Calculated properties

With r²SCAN, we obtain for F6KLi5 in C2/m a conduction-band effective mass of 0.75 m₀. Calculations on Mg5Se2Te3 in I-4m2 with r²SCAN yield a conduction-band effective mass of 0.22 m₀. Calculations on CdH5K2Rb in I4/mcm with r²SCAN yield a conduction-band effective mass of 0.65 m₀. Calculations on AtBaHO in C2/m with HSE03 yield a conduction-band effective mass of 0.29 m₀. Calculations on MgZnPo2 in I-42d with r²SCAN+rVV10 yield a conduction-band effective mass of 0.07 m₀. Calculations on Mo2O11P2 in P21/m with r²SCAN yield a conduction-band effective mass of 7.80 m₀. With r²SCAN, we obtain for F6Fr2KRu in Fm-3m a conduction-band effective mass of 16.00 m₀. Calculations on MgO6Sn2Sr in R3 (same cell size and shape as MgCdSn2O6) with HSE06 yield a conduction-band effective mass of 0.33 m₀. Calculations on C3H9In in R-3 with r²SCAN+rVV10 yield a conduction-band effective mass of 0.74 m₀. With r²SCAN, we obtain for Ca4S5Sn in I4 a conduction-band effective mass of 0.48 m₀. With MS-PBEl, we obtain for Ag3BrI2 in Imm2 a conduction-band effective mass of 0.22 m₀. Calculations on BrCl3Cs2Yb in Cmcm with PBEsol yield a conduction-band effective mass of 0.38 m₀.